DFT results

vanadium indium antimonide V₃InSb₅ in P6/mmm
functional: r²SCAN+rVV10
average partial charge on vanadium by Bader partitioning: 0.69 e
average partial charge on indium by Bader partitioning: 0.48 e
average partial charge on antimony by Bader partitioning: -0.51 e

intermetallic TaNb₆V in Cmmm
functional: r2SCAN
average partial charge on tantalum by Bader partitioning: -0.28 e
average partial charge on niobium by Bader partitioning: 0.00 e
average partial charge on vanadium by Bader partitioning: 0.26 e

intermetallic Ca₂Pd₃Sn₅ in Cmc2₁
functional: r2SCAN
average partial charge on calcium by Bader partitioning: 1.38 e
average partial charge on palladium by Bader partitioning: -0.99 e
average partial charge on tin by Bader partitioning: 0.04 e

titanium iridium telluride TiIrTe₄ in P2/m
functional: r²SCAN+rVV10
average partial charge on titanium by Bader partitioning: 1.47 e
average partial charge on iridium by Bader partitioning: -0.35 e
average partial charge on tellurium by Bader partitioning: -0.28 e

UTeBr₃ in P2/c
functional: r²SCAN+rVV10
average partial charge on uranium by Bader partitioning: 2.04 e
average partial charge on tellurium by Bader partitioning: -0.29 e
average partial charge on bromine by Bader partitioning: -0.58 e

potassium plutonium hafnium telluride K₄Pu₃HfTe₈ in R3̄m
functional: r²SCAN+rVV10
average partial charge on potassium by Bader partitioning: 0.79 e
average partial charge on plutonium by Bader partitioning: 1.54 e
average partial charge on hafnium by Bader partitioning: 1.90 e
average partial charge on tellurium by Bader partitioning: -1.21 e

C₁₄H₁₃BrHgI₂N₄ in P1̄
functional: r²SCAN+rVV10
average partial charge on mercury by Bader partitioning: 0.65 e
average partial charge on carbon by Bader partitioning: 0.31 e
average partial charge on nitrogen by Bader partitioning: -1.31 e
average partial charge on hydrogen by Bader partitioning: 0.10 e
average partial charge on iodine by Bader partitioning: -0.41 e
average partial charge on bromine by Bader partitioning: -0.09 e

Y₄CCl₆ in Pbam
functional: r²SCAN+rVV10
average partial charge on yttrium by Bader partitioning: 1.82 e
average partial charge on carbon by Bader partitioning: -2.51 e
average partial charge on chlorine by Bader partitioning: -0.80 e

intermetallic Zr₆Ni₁₆Al₇ in Fm3̄m
functional: r2SCAN
average partial charge on zirconium by Bader partitioning: 1.49 e
average partial charge on nickel by Bader partitioning: -1.32 e
average partial charge on aluminum by Bader partitioning: 1.74 e

ordered Sr₀.₅Ca₁.₅Au in C2/m
functional: r2SCAN
average partial charge on strontium by Bader partitioning: 1.31 e
average partial charge on calcium by Bader partitioning: 1.06 e
average partial charge on gold by Bader partitioning: -2.25 e

intermetallic Mg₃TiPt₄ in P4/mmm
functional: r2SCAN
average partial charge on magnesium by Bader partitioning: 1.62 e
average partial charge on titanium by Bader partitioning: 1.52 e
average partial charge on platinum by Bader partitioning: -1.59 e

strontium fluoride SrF₃ in Cmcm
functional: r2SCAN
average partial charge on strontium by Bader partitioning: 1.74 e
average partial charge on fluorine by Bader partitioning: -0.58 e

ThICl in P2₁/m
functional: r²SCAN+rVV10
average partial charge on thorium by Bader partitioning: 1.37 e
average partial charge on iodine by Bader partitioning: -0.61 e
average partial charge on chlorine by Bader partitioning: -0.77 e

TaNi2Ir in Amm2
functional: r2SCAN
average partial charge on tantalum by Bader partitioning: 1.55 e
average partial charge on nickel by Bader partitioning: -0.26 e
average partial charge on iridium by Bader partitioning: -1.04 e

strontium chromium oxide Sr₉Cr₅O₁₈ in Cmc2₁
functional: r²SCAN+U
average partial charge on strontium by Bader partitioning: 1.59 e
average partial charge on chromium by Bader partitioning: 1.92 e
average partial charge on oxygen by Bader partitioning: -1.33 e

holmium osmium germanide Ho₂OsGe₂ in C2/m
functional: r2SCAN
average partial charge on holmium by Bader partitioning: 1.53 e
average partial charge on osmium by Bader partitioning: -1.32 e
average partial charge on germanium by Bader partitioning: -0.87 e

barium iron hydride BaFe₂H₆ in P6/mmm
functional: r2SCAN
average partial charge on barium by Bader partitioning: 1.45 e
average partial charge on iron by Bader partitioning: 0.72 e
average partial charge on hydrogen by Bader partitioning: -0.48 e

silver titanium fluoride AgTiF₆ in C2/m
functional: r²SCAN+rVV10
average partial charge on silver by Bader partitioning: 1.38 e
average partial charge on titanium by Bader partitioning: 2.55 e
average partial charge on fluorine by Bader partitioning: -0.65 e

intermetallic HfCoNi₂ in P4/mmm
functional: r2SCAN
average partial charge on hafnium by Bader partitioning: 1.56 e
average partial charge on cobalt by Bader partitioning: -0.45 e
average partial charge on nickel by Bader partitioning: -0.55 e

barium bismuth oxide Ba₈Bi₄O₁₇ in P1
functional: r2SCAN
average partial charge on barium by Bader partitioning: 1.58 e
average partial charge on bismuth by Bader partitioning: 2.34 e
average partial charge on oxygen by Bader partitioning: -1.29 e

Mn5GeSi2 in Amm2
functional: r2SCAN
average partial charge on manganese by Bader partitioning: 0.41 e
average partial charge on germanium by Bader partitioning: -0.72 e
average partial charge on silicon by Bader partitioning: -0.67 e

Mg2MnRuAs2 in Ibam
functional: r2SCAN
average partial charge on magnesium by Bader partitioning: 1.60 e
average partial charge on manganese by Bader partitioning: 0.48 e
average partial charge on ruthenium by Bader partitioning: -0.77 e
average partial charge on arsenic by Bader partitioning: -1.46 e

La2YMg9 in R-3m
functional: r2SCAN
average partial charge on lanthanum by Bader partitioning: 0.81 e
average partial charge on yttrium by Bader partitioning: 1.32 e

barium strontium indium oxide Ba₂SrIn₂O₆ in I4/mmm
functional: r2SCAN
average partial charge on barium by Bader partitioning: 1.54 e
average partial charge on strontium by Bader partitioning: 1.61 e
average partial charge on indium by Bader partitioning: 1.83 e
average partial charge on oxygen by Bader partitioning: -1.39 e